Simulation summary

| formula | symmetry | theory | result |
|---|---|---|---|
| BaTi6O12 | P-1 | r²SCAN+U shifted to the HSE06 gap | static refractive index n(0) 2.39; ε_∞ 5.70; optical constant n at 589 nm 1.92; Δn (long-wavelength limit) 0.466; optical anisotropy Δn (589 nm) 0.751; direct absorption onset at α = 1 μm⁻¹ 1.40 eV |
| K2OsF6 | P-3m1 | DFT-r2SCAN | magnitude of the Os spin magnetic moment with spin-orbit coupling 0.93 Bohr magnetons |